Simulation summary

[r2SCAN] SrLa2ZrO6 [R3]: powder d = 1.29 pm/V, largest d with pump and harmonic polarised alike = 1.95 pm/V, Miller ratio = 0.044 pm/V
[r2SCAN] AgPN2 [I-42d]: powder d = 6.09 pm/V, largest d with pump and harmonic polarised alike = 8.33 pm/V, Miller ratio = 0.066 pm/V
[r2SCAN] Zn3TeS2 [Cc]: powder d = 16.0 pm/V, largest d with pump and harmonic polarised alike = 22.3 pm/V, Miller ratio = 0.105 pm/V
[r2SCAN] Mg2GaPN4 [Pmn21]: powder d = 1.25 pm/V, largest d with pump and harmonic polarised alike = 1.79 pm/V, Miller ratio = 0.033 pm/V
[r2SCAN] InNb3O9 [P21]: powder d = 3.02 pm/V, largest d with pump and harmonic polarised alike = 5.13 pm/V, Miller ratio = 0.035 pm/V
[r2SCAN] MgGa2SnAs4 [I-42m]: powder d = 101 pm/V, largest d with pump and harmonic polarised alike = 139 pm/V, Miller ratio = 0.101 pm/V
[r2SCAN] AgSeF5 [Cc]: powder d = 0.52 pm/V, largest d with pump and harmonic polarised alike = 1.04 pm/V, Miller ratio = 0.118 pm/V
[r2SCAN] ordered Hg0.25Cd0.75Te [P-4m2]: powder d = 117 pm/V, largest d with pump and harmonic polarised alike = 160 pm/V, Miller ratio = 0.251 pm/V
[r2SCAN] MgPtO3 [R3c]: powder d = 19.4 pm/V, largest d with pump and harmonic polarised alike = 29.4 pm/V, Miller ratio = 0.053 pm/V
[r2SCAN] Sm3AgSiS7 [P63]: powder d = 3.21 pm/V, largest d with pump and harmonic polarised alike = 5.75 pm/V, Miller ratio = 0.016 pm/V
[r2SCAN] CrN2 (chromium dinitride) [P-6m2]: powder d = 35.1 pm/V, largest d with pump and harmonic polarised alike = 50.9 pm/V, Miller ratio = 0.005 pm/V
[r2SCAN] MgZnS2 [Pna21]: powder d = 2.03 pm/V, largest d with pump and harmonic polarised alike = 3.71 pm/V, Miller ratio = 0.048 pm/V
[r2SCAN] MgGaAlTeSe3 [P1]: powder d = 21.9 pm/V, largest d with pump and harmonic polarised alike = 33.9 pm/V, Miller ratio = 0.187 pm/V
[r2SCAN] Cu6ZrWS8 [F-43m]: powder d = 1.14 pm/V, largest d with pump and harmonic polarised alike = 1.56 pm/V, refractive index = 2.479, Miller ratio = 0.008 pm/V
[r2SCAN] proustite silver thioarsenite: powder d = 14.5 pm/V, largest d with pump and harmonic polarised alike = 20.2 pm/V, Miller ratio = 0.053 pm/V
[r2SCAN] oxyapatite (Ca10O(PO4)6): powder d = 0.73 pm/V, largest d with pump and harmonic polarised alike = 1.06 pm/V, Miller ratio = 0.125 pm/V